DFT results

When HgSn2Pb2S5 (Cm, monoclinic) is calculated with HSE06, the lowest zone-center optical phonon frequency (negative if imaginary) is 26.64 1/cm.
We ran r²SCAN+rVV10 on Tl4KRb3Cl8 (R-3m, rhombohedral) (remark: without LO-TO splitting) and found that its top zone-centre optical mode is 157 1/cm.
When Hf2MgSc2 (P-3m1, trigonal) is calculated with r2SCAN, the partial DOS of Sc 3d states at EF per eV and Sc atom is 0.71 and the partial DOS of Hf 5d states at EF per eV and Hf atom is 0.66.
When HgCdZn2S3Se (Pm, monoclinic) ((001) biaxial strain, ε∥ = +2.4%, ε⊥ = 0) is calculated with PBEsol, the lowest zone-center optical phonon frequency (negative if imaginary) is 31.51 1/cm.
When Ag5SbO4 (C2/m, monoclinic) is calculated with r2SCAN, the hyperbolic window width is 0.66 eV and the ⟨ε2^inter⟩ (800–2500 nm) is 5.0.
We ran r2SCAN on MgPb2Sn2S5 (R3m) and found that its lowest zone-center optical phonon frequency (negative if imaginary) is 24.11 1/cm.
We ran r2SCAN on GaNb3C (Cmcm, orthorhombic) and found that its cell volume per atom is 14.9 A^3/atom.
When KAsSeS (Cc, monoclinic) is calculated with r²SCAN+rVV10, the mh* along b is 1.1 m_e, the mh* along c is 1.3 m_e and the hole effective mass perpendicular to the bc plane is 32 m_e.
When PuUNa2Te4 (P2/m, monoclinic) is calculated with r²SCAN+rVV10, the net magnetic moment μ is 1.00 μ_B/atom.
We ran r²SCAN + spin-orbit coupling on holes in Ag2Al2GeO6 (C2/m) and found that its thermoelectric power (TEP) at 900 K with doping of 1e+18 per cubic centimetre is 767 uV/K, its thermoelectric power (TEP) at 900 K with doping of 1e+19 per cubic centimetre is 569 uV/K, its thermoelectric power (TEP) at 900 K with doping of 1e+20 per cubic centimetre is 370 uV/K and its thermoelectric power (TEP) at 900 K with doping of 1e+21 per cubic centimetre is 173 uV/K.
We ran SevenNet-0 (machine-learned potential) on Fe6MnGe (P-6m2, hexagonal) (+1.2% [11-20] uniaxial strain) and found that its energy difference ΔE with respect to the unstrained lattice is -13.70 meV per atom and its longitudinal stress in uniaxial tension (+) or compression (−) is 0.193 GPa.
We ran r2SCAN on Ta2CoZn2O8 (C2/c, monoclinic) and found that its calculated density is 7.77 g/cm³, its energy relative to the most stable decomposition products is 17 meV per atom and its cohesive energy per atom is 5.92 eV per atom.
When CdBeGe2Sb4 (I-4, tetragonal) is calculated with r2SCAN, the lowest zone-center optical phonon frequency (negative if imaginary) is 52.96 1/cm.
When Co2TaY (P4/mmm, tetragonal) is calculated with r2SCAN, the mean net atomic charge of Y from Bader analysis is 1.42 e, the mean net atomic charge of Ta from Bader analysis is 0.96 e and the mean net atomic charge of Co from Bader analysis is -1.19 e.
We ran r2SCAN on Pd5Ni2Mo (Pbam, orthorhombic) and found that its partial DOS of Mo 4d states at EF per eV and Mo atom is 1.55, its partial DOS of Ni 3d states at EF per eV and Ni atom is 0.75 and its partial DOS of Pd 4d states at EF per eV and Pd atom is 0.46.
When CrAgKO4 (P2_1/m, monoclinic) is calculated with r2SCAN, the hull distance is 41 meV per atom, the cohesive energy per atom is 4.27 eV per atom and the calculated density is 3.78 g/cm³.